Task: estimate the r²SCAN+U result for CaCr2(PO4)2 (space group P-1).
Answer: average atomic basin volume of calcium from Bader analysis 12.1 Å^3, average atomic basin volume of chromium from Bader analysis 11.5 Å^3, average atomic basin volume of phosphorus from Bader analysis 2.8 Å^3 and average atomic basin volume of oxygen from Bader analysis 14.9 Å^3

Task: estimate the r²SCAN+rVV10 result for calcium gallium selenide (CaGa6Se10) (space group C2).
Answer: average atomic basin volume of calcium from Bader analysis 14.4 Å^3, average atomic basin volume of gallium from Bader analysis 13.9 Å^3 and average atomic basin volume of selenium from Bader analysis 33.5 Å^3

Task: estimate the r2SCAN result for yttrium iron carbide (Y2Fe17C3) (space group R-3m).
Answer: average atomic basin volume of yttrium from Bader analysis 14.1 Å^3, average atomic basin volume of iron from Bader analysis 12.6 Å^3 and average atomic basin volume of carbon from Bader analysis 10.8 Å^3

Q: What does r2SCAN give for cesium yttrium beryllium fluoride (CsYBeF6) (space group P21/m)?
A: The average atomic basin volume of cesium from Bader analysis is 32.5 Å^3, the average atomic basin volume of yttrium from Bader analysis is 11.7 Å^3, the average atomic basin volume of beryllium from Bader analysis is 1.3 Å^3 and the average atomic basin volume of fluorine from Bader analysis is 14.5 Å^3.

Q: What does r²SCAN+rVV10 give for C10H8Br4CdN2 (space group P21/c)?
A: The average atomic basin volume of nitrogen from Bader analysis is 13.9 Å^3, the average atomic basin volume of hydrogen from Bader analysis is 6.0 Å^3, the average atomic basin volume of cadmium from Bader analysis is 16.3 Å^3, the average atomic basin volume of carbon from Bader analysis is 10.5 Å^3 and the average atomic basin volume of bromine from Bader analysis is 35.6 Å^3.

Q: What does r2SCAN give for Cu2TiSe3 (space group C2/m)?
A: The average atomic basin volume of copper from Bader analysis is 13.5 Å^3, the average atomic basin volume of titanium from Bader analysis is 10.0 Å^3 and the average atomic basin volume of selenium from Bader analysis is 26.8 Å^3.

Task: estimate the r2SCAN result for lanthanum ruthenium phosphide (La2RuP) (space group Amm2).
Answer: average atomic basin volume of lanthanum from Bader analysis 23.4 Å^3, average atomic basin volume of ruthenium from Bader analysis 25.1 Å^3 and average atomic basin volume of phosphorus from Bader analysis 24.2 Å^3

Task: estimate the r2SCAN result for the Mn-Pt-Cu-Zn compound MnPtCuZn (space group F-43m).
Answer: average atomic basin volume of manganese from Bader analysis 11.2 Å^3, average atomic basin volume of platinum from Bader analysis 20.1 Å^3, average atomic basin volume of copper from Bader analysis 11.8 Å^3 and average atomic basin volume of zinc from Bader analysis 11.5 Å^3

Task: estimate the r2SCAN result for SrCa3Ag4 (space group P4/mmm).
Answer: average atomic basin volume of strontium from Bader analysis 20.5 Å^3, average atomic basin volume of calcium from Bader analysis 15.5 Å^3 and average atomic basin volume of silver from Bader analysis 35.7 Å^3

Q: What does r2SCAN give for silver magnesium zirconium fluoride (Ag2MgZr2F14) (space group C2/m)?
A: The average atomic basin volume of silver from Bader analysis is 15.3 Å^3, the average atomic basin volume of magnesium from Bader analysis is 4.5 Å^3, the average atomic basin volume of zirconium from Bader analysis is 9.5 Å^3 and the average atomic basin volume of fluorine from Bader analysis is 15.3 Å^3.

Q: What does r2SCAN give for the Ti-Fe-Al compound Ti3Fe4Al (space group P4/mmm)?
A: The average atomic basin volume of titanium from Bader analysis is 9.2 Å^3, the average atomic basin volume of iron from Bader analysis is 16.2 Å^3 and the average atomic basin volume of aluminum from Bader analysis is 6.3 Å^3.

Task: estimate the r2SCAN result for scandium hafnium phosphide (Sc4HfP5) (space group Immm).
Answer: average atomic basin volume of scandium from Bader analysis 10.5 Å^3, average atomic basin volume of hafnium from Bader analysis 13.3 Å^3 and average atomic basin volume of phosphorus from Bader analysis 26.0 Å^3